DFT results

| compound | symmetry | case | theory | result |
|---|---|---|---|---|
| Hf2MoO4(PO4)2 | Pbcn | - | r²SCAN | avg. Bader charge (Hf) 2.85 e; avg. Bader charge (Mo) 2.80 e; avg. Bader charge (P) 3.93 e; avg. Bader charge (O) -1.36 e |
| Ta8W2Mo | C2/m | - | r²SCAN | optical absorption per unit volume of a small spherical particle in water between 400 and 700 nm 14 μm²/μm³; optical absorption per unit volume of a small spherical particle in water between 700 and 1350 nm 5.2 μm²/μm³ |
| (100)-oriented cubic YScAl4 surface | F-43m, cubic | top layer a half-occupied layer of Sc, then 2 Al | r²SCAN | Sc surface-atom displacement along the outward normal, referenced to the slab center -0.25 Å |
| C12H12Cl2N2Pt | C2/c | - | r2SCAN+rVV10 shifted to the HSE06 gap | direct absorption onset at α = 1 μm⁻¹ 3.32 eV; calculated absorption onset energy minus bandgap 0.05 eV; direct absorption onset at α = 10 μm⁻¹ 3.41 eV; absorption coefficient at 589 nm from direct transitions 0.00 per μm; ideal PCE at 0.5 μm absorber thickness (direct transitions only) 2.2 % |